First-principles data

Within DFT-r2SCAN, LaIrGe<sub>3</sub> (I4mm) is found to have a cell volume V (Z = 2) of 200.0 Å³.

Within DFT-r2SCAN, CsCdAl<sub>2</sub>As<sub>3</sub> (P4<sub>2</sub>/mmc) is found to have a cell volume V (Z = 2) of 379.3 Å³.

Within MACE-MPA-0 (machine-learned potential), ordered Sc<sub>0.5</sub>In<sub>0.5</sub>N (P3m1) is found to have a cell volume V (4 atoms) of 60.93 Å³ and a volume per atom of 15.23 Å³.

In<sub>4</sub>AlAs<sub>4</sub>Sb (Imm2) was studied in SevenNet-l3i5 (machine-learned potential), where its cell volume V equals 592.4 Å³, its number of formula units Z equals 2 and its volume per atom equals 29.62 Å³.

Hg2SSe (P-4m2) was studied in optPBE-vdW, where its cell volume V equals 117.3 Å³ and its number of formula units Z equals 1.

HfZrNi4Si4 (Cmmm) was studied in DFT-PBEsol, where its cell volume V equals 266.6 Å³, its number of atoms in the cell equals 20 and its volume per atom equals 13.33 Å³.

ZrH<sub>2</sub>I<sub>2</sub> (C2/m) was studied in optB86b-vdW, where its cell volume V equals 502.8 Å³ and its number of atoms in the cell equals 20.

ordered CaMg<sub>5</sub>Al<sub>0.5</sub>Ga<sub>1.5</sub> (C2) was studied in DFT-r2SCAN, where its cell volume V (32 atoms) equals 741.1 Å³.

Within r2SCAN+D3(BJ), Ba<sub>2</sub>ScO<sub>3</sub>F (P4/nmm) is found to have a cell volume V (Z = 2) of 231.7 Å³ and a volume per atom of 16.55 Å³.

Within DFT-HSE06, CuInSeS (Cc) is found to have a cell volume V (16 atoms) of 370.2 Å³.

Within DFT-r2SCAN, LaIrAs (I41md) is found to have a cell volume V of 265.9 Å³ and a number of formula units Z of 4.

Within r2SCAN+rVV10, Ni<sub>4</sub>GaGeSi<sub>2</sub> (Pm) is found to have a cell volume V (Z = 1) of 99.28 Å³.

Within GFN1-xTB (tight binding), TiSi<sub>3</sub>C<sub>4</sub> (P3m1) is found to have a cell volume V (Z = 1) of 90.57 Å³.

Re<sub>2</sub>B<sub>3</sub> (P6<sub>3</sub>/mmc) was studied in DFT-PBE, where its cell volume V (Z = 2) equals 97.70 Å³.

Within DFT-r2SCAN, YScGa (I4/mmm) is found to have a cell volume V (12 atoms) of 289.2 Å³.

Within PET-OMat-S (machine-learned potential), CoPdNi<sub>5</sub> (Imm2) is found to have a cell volume V of 161.0 Å³ and a number of atoms in the cell of 14.